Within rev-vdW-DF2, SiC (space group P6<sub>3</sub>/mmc, No. 194) is found to have a cell volume V (Z = 2) of 58.14 Å³.
Within r²SCAN, Li<sub>4</sub>Yb<sub>3</sub>Ge<sub>2</sub>N<sub>6</sub> (space group C2/m, No. 12) is found to have a cell volume V of 354.0 Å³ and a number of atoms in the cell of 30.